NaMnTiS3 in P-1 | r2SCAN | net moment: 0.0 μB per atom
UW2Se6 in Cm | HSE06+D3 (remark: the magnetic order is undecided) | net moment: 0.0 μB per atom
O3-CrKS2 | r2SCAN | net moment: 0.8 μB per atom
NpSr2Rb2S6 in C2/m, monoclinic | r²SCAN+rVV10 | net moment: 0.0 μB per atom
UFe2Ge2 in I4/mmm, +1% uniaxial strain along [001] | optPBE-vdW | net moment: 0.2 μB per atom
ThCeKTe6 in Amm2, orthorhombic | r²SCAN+rVV10 | net moment: 0.0 μB per atom
PtFe2Co3 in P3m1, trigonal | OFR2 | net moment: 1.8 μB per atom
monoclinic Ni3Ta | LAK | net moment: 0.0 μB per atom
YCo3 in R-3m | r2SCAN | net moment: 1.0 μB per atom [experimental value: saturation moment per atom 0.38 μB (crystalline, average Co moment)]
TiCo in Pm-3m, -2% biaxial strain in the (110) plane | BEEF-vdW | net moment: 0.4 μB per atom
VSrO3 in P21/m, monoclinic | r²SCAN+U | net moment: 0.2 μB per atom
Al6Ga2Fe in P-62m, hexagonal | mBEEF | net moment: 0.1 μB per atom